Calculated properties

- InGaAlP3 [P3m1]: GGA-PBEsol conventional cell volume 131.5 Å³, number of atoms in the cell 6, volume per atom 21.91 Å³
- Hf2CN [R-3m]: GGA-PBEsol unit cell volume (hexagonal axes, Z = 3) 142.1 Å³, volume per atom 11.84 Å³
- monoclinic ruthenium tetraphosphide: r²SCAN conventional cell volume (Z = 2) 154.5 Å³, volume per atom 15.45 Å³
- CuGa5Se4S4 [P-42m]: r2SCAN+rVV10 volume of the conventional unit cell 306.7 Å³, number of atoms in the cell 14, volume per atom 21.91 Å³
- cubic lanthanum orthoferrite: r²SCAN (remark: doubtful) volume of the conventional unit cell 58.97 Å³, number of formula units Z 1
- HfMoO5 [P21/c]: r2SCAN+rVV10 conventional cell volume 758.8 Å³, number of formula units Z 8, volume per atom 13.55 Å³
- Ta3Si4Ge2 [C2]: GGA-PBEsol volume of the conventional unit cell (18 atoms) 267.5 Å³
- MgRh3In3 [R-3m]: r²SCAN volume of the conventional unit cell (hexagonal axes) 378.4 Å³, number of formula units Z 3, volume per atom 18.02 Å³